Computed values

We ran r2SCAN+rVV10 on Zr$_{3}$NbFe$_{2}$ (space group No. 123) and found that its cell volume is 103.0 Å³, its number of atoms in the cell is 6 and its volume per atom is 17.16 Å³.

We ran PBE+D3(BJ) on cubic boron monoarsenide (space group No. 216) and found that its cell volume (8 atoms) is 109.0 Å³.

When SmTc3B2 (space group P6/mmm) is calculated with r²SCAN, the cell volume (6 atoms) is 83.82 Å³.

When lithium metatantalate (LiTaO$_{3}$) (space group No. 12) is calculated with PBE, the cell volume is 248.8 Å³ and the number of formula units Z is 4.

When Hf$_{2}$OF$_{6}$ (space group No. 139) is calculated with PBE, the cell volume (Z = 2) is 279.9 Å³.

We ran PBEsol on PdCu4 (space group I4/m) and found that its cell volume (Z = 2) is 120.3 Å³.

We ran r²SCAN on 2H-barium nickel trioxide and found that its cell volume (10 atoms) is 132.1 Å³.

We ran PET-OMAD-S (machine-learned potential) on Ti$_{2}$InN (space group No. 160) and found that its cell volume (hexagonal axes) is 168.3 Å³ and its number of atoms in the cell is 12.

We ran r²SCAN on RaPbW$_{2}$O$_{8}$ (space group No. 82) and found that its cell volume is 395.8 Å³, its number of formula units Z is 2 and its volume per atom is 16.49 Å³.

When orthorhombic potassium cyanide (space group No. 59) is calculated with r²SCAN, the cell volume (6 atoms) is 135.4 Å³.

We ran r2SCAN+rVV10 on C$_{10}$H$_{7}$FN$_{2}$O$_{2}$ (space group No. 4) and found that its cell volume is 424.2 Å³ and its number of atoms in the cell is 44.

We ran vdW-DF-cx on wurtzite CdSe (space group P63mc) and found that its cell volume (4 atoms) is 113.8 Å³.

We ran PBEsol on InBPSb (space group No. 160) and found that its cell volume (hexagonal axes) is 257.7 Å³, its number of formula units Z is 3 and its volume per atom is 21.48 Å³.

We ran LDA on cubic CsO4Cl (space group F-43m) and found that its cell volume (24 atoms) is 443.2 Å³.

When Li$_{2}$YCl$_{5}$ (space group No. 63) is calculated with r2SCAN+rVV10, the cell volume (Z = 4) is 793.3 Å³.

We ran PBE+D3(BJ) on SnMoTe4 (space group P21/m) and found that its cell volume is 321.9 Å³ and its number of atoms in the cell is 12.